Computed values

formula	symmetry	case	theory	remark	result
Ca3EuO12Zr4	Pm	-	r2SCAN shifted to the HSE06 gap	-	calculated absorption onset relative to the band gap 0.16 eV; direct optical absorption onset E_onset at 10 μm⁻¹ 6.24 eV; direct optical absorption coefficient α at λ = 589 nm 3.9 per μm; ideal solar conversion efficiency of a 0.5 micron thick PV cell without phonon-assisted absorption 20.3 %
Ac2K3SmTe6	C2/m	-	r2SCAN+rVV10	-	minimum Sm–Te interatomic distance 3.17 Å; minimum Ac–Te interatomic distance 3.30 Å; minimum K–Te interatomic distance 3.49 Å
AsKO6Se	P312	-	r2SCAN meta-GGA	-	E_f -1.18 eV per atom
W2Al3Ge	P1	-	r2SCAN meta-GGA	-	net spin moment 0.00 μB/atom
CuO2Tm	P2/c	-	HSE06 hybrid DFT	4f levels left out	calculated smallest direct gap 2.91 eV; bandgap calculated with spin–orbit coupling (SOC) 2.90 eV
Li4ZrO4	Cmcm	-	r2SCAN meta-GGA	-	rigidity modulus 41 GPa; elastic modulus (E) 104 GPa
Ru3Si4Zr2	C2/c	99Ru Mössbauer spectroscopy	r2SCAN meta-GGA	-	average isomer shift relative to Ru metal -0.35 mm/s
CdPb2S3	Immm	(001) biaxial strain, ε = -1.6%	r2SCAN meta-GGA	-	calculated electronic band gap 0.70 eV